Computed values

| formula | space group | functional | result |
|---|---|---|---|
| AsCu3S | P21/m, no. 11 | r2SCAN meta-GGA | n(S 3p) per atom summed over filled states 4.9; EF-referenced center of mass of the occupied S 3p partial DOS -4.04 eV |
| Mn3Mo3N | Fd-3m, no. 227 | r2SCAN meta-GGA | n(Mo 4d) per atom summed over filled states 5.1; EF-referenced center of mass of the occupied Mo 4d partial DOS -2.62 eV; n(Mn 3d) per atom summed over filled states 5.7; EF-referenced center of mass of the occupied Mn 3d partial DOS -2.83 eV; n(N 2p) per atom summed over filled states 4.0; EF-referenced center of mass of the occupied N 2p partial DOS -6.50 eV |
| CoSbP | Pbca | r2SCAN meta-GGA | n(P 3p) per atom summed over filled states 3.5; occupied P 3p band center relative to the valence band maximum -3.85 eV |
| alpha-U | - | r2SCAN meta-GGA | n(U 6d) per atom summed over filled states 2.5; EF-referenced center of mass of the occupied U 6d partial DOS -2.32 eV; n(U 5f) per atom summed over filled states 3.1; EF-referenced center of mass of the occupied U 5f partial DOS -1.05 eV |
| Ba4SrSb3O12 | Im-3m | r2SCAN meta-GGA | n(Ba 5p) per atom summed over filled states 5.9; EF-referenced center of mass of the occupied Ba 5p partial DOS -14.14 eV; n(Sb 5s) per atom summed over filled states 0.9; EF-referenced center of mass of the occupied Sb 5s partial DOS -10.03 eV; n(Sb 5p) per atom summed over filled states 1.1; EF-referenced center of mass of the occupied Sb 5p partial DOS -7.37 eV |
| ordered Mn2NiGe0.5Si0.5 | P-4m2, no. 115 | r2SCAN meta-GGA | n(Ge 4p) per atom summed over filled states 3.5; EF-referenced center of mass of the occupied Ge 4p partial DOS -4.37 eV; n(Si 3p) per atom summed over filled states 3.4; EF-referenced center of mass of the occupied Si 3p partial DOS -4.56 eV |
| AlBrS4Sb2 | C2/m, no. 12 | r2SCAN+rVV10 | n(Br 4p) per atom summed over filled states 5.5; occupied Br 4p band center relative to the valence band maximum -1.94 eV |
| Al3AuGa4La2 | P-4m2, no. 115 | r2SCAN meta-GGA | n(Ga 4s) per atom summed over filled states 1.0; EF-referenced center of mass of the occupied Ga 4s partial DOS -7.10 eV; n(Ga 4p) per atom summed over filled states 2.3; EF-referenced center of mass of the occupied Ga 4p partial DOS -3.41 eV; n(Al 3p) per atom summed over filled states 2.0; EF-referenced center of mass of the occupied Al 3p partial DOS -3.89 eV |
| CoO4P | Pca21, no. 29 | r2SCAN+U | n(Co 3d) per atom summed over filled states 6.8; occupied Co 3d band center relative to the valence band maximum -4.30 eV; n(P 3p) per atom summed over filled states 1.0; occupied P 3p band center relative to the valence band maximum -5.01 eV; n(O 2p) per atom summed over filled states 5.1; occupied O 2p band center relative to the valence band maximum -2.82 eV |
| Cu4CrSe4 | I-42m | r2SCAN meta-GGA | n(Cu 3d) per atom summed over filled states 9.7; EF-referenced center of mass of the occupied Cu 3d partial DOS -2.47 eV; n(Cr 3d) per atom summed over filled states 5.0; EF-referenced center of mass of the occupied Cr 3d partial DOS -2.24 eV; n(Se 4p) per atom summed over filled states 4.8; EF-referenced center of mass of the occupied Se 4p partial DOS -3.88 eV |
| MoNbTa2 | Fm-3m, no. 225 | r2SCAN meta-GGA | n(Ta 5d) per atom summed over filled states 3.9; EF-referenced center of mass of the occupied Ta 5d partial DOS -1.82 eV; n(Nb 4d) per atom summed over filled states 4.3; EF-referenced center of mass of the occupied Nb 4d partial DOS -1.77 eV; n(Mo 4d) per atom summed over filled states 5.3; EF-referenced center of mass of the occupied Mo 4d partial DOS -1.91 eV |
| AlAu3Ca3 | C2/m, no. 12 | r2SCAN meta-GGA | n(Au 5d) per atom summed over filled states 9.8; EF-referenced center of mass of the occupied Au 5d partial DOS -4.97 eV; n(Al 3p) per atom summed over filled states 2.7; EF-referenced center of mass of the occupied Al 3p partial DOS -2.87 eV |